Simulation summary

Task: estimate the r²SCAN result for GaKH₂ (space group Cmcm).
Answer: volume of the unit cell 287.7 Å³ and number of atoms in the cell 16

Q: What does SevenNet-0 (machine-learned potential) give for Ni₂Pt₂Cr (space group C2/m) (remark: not the ground state)?
A: The volume of the unit cell is 129.4 Å³ and the number of formula units Z is 2.

Task: estimate the r²SCAN result for S (elemental sulfur) (space group P3₁21).
Answer: volume of the unit cell 81.26 Å³ and number of atoms in the cell 3

Task: estimate the PET-OMAD-S (machine-learned potential) result for NiCoMoSi₆ (space group I4mm).
Answer: volume of the conventional unit cell 244.6 Å³, number of formula units Z 2 and volume per atom 13.59 Å³

Q: What does r²SCAN+rVV10 give for SbI₂Cl (space group Imm2)?
A: The unit cell volume (8 atoms) is 308.0 Å³ and the volume per atom is 38.50 Å³.

Task: estimate the r²SCAN result for YbBr₂ (ytterbium dibromide) (space group Pbcn).
Answer: cell volume V 391.6 Å³ and number of formula units Z 4

Task: estimate the r²SCAN+rVV10 result for KAsF₆ (potassium hexafluoroarsenate(V)) (space group R-3).
Answer: conventional cell volume (hexagonal axes) 347.3 Å³ and number of formula units Z 3

Task: estimate the r²SCAN result for YIrC2 (space group P4/nmm).
Answer: conventional cell volume 104.4 Å³ and number of formula units Z 2

Q: What does LDA give for ZnHgTe₂ (space group P3m1)?
A: The unit-cell volume is 246.7 Å³ and the number of formula units Z is 2.

Task: estimate the r²SCAN-L result for Cs5AgBr4 (space group I4/mmm).
Answer: volume of the unit cell 980.7 Å³, number of formula units Z 2 and volume per atom 49.03 Å³

Task: estimate the r²SCAN result for Al₄Mg₁₉Ba₆ (space group F-43m).
Answer: unit cell volume 3398 Å³ and number of formula units Z 4

Task: estimate the r²SCAN+U result for RbCrF6 (space group R-3).
Answer: conventional cell volume (hexagonal axes) 358.6 Å³ and number of formula units Z 3

Q: What does PBEsol give for FeCrSr₄O₆ (space group C2/m) (remark: not the ground state)?
A: The unit cell volume (24 atoms) is 344.3 Å³.

Task: estimate the N12 result for MgSiO3 (space group R3c).
Answer: volume of the unit cell (hexagonal axes, 30 atoms) 245.3 Å³

Q: What does SevenNet-l3i5 (machine-learned potential) give for ordered In₂Sn₀.₅Ge₀.₅SiO₇ (space group Cm)?
A: The unit cell volume is 586.7 Å³, the number of atoms in the cell is 44 and the volume per atom is 13.34 Å³.

Q: What does PET-OMat-S (machine-learned potential) give for Pd₃NiGe₂Si₂ (space group Pm)?
A: The volume of the conventional unit cell (Z = 1) is 121.2 Å³.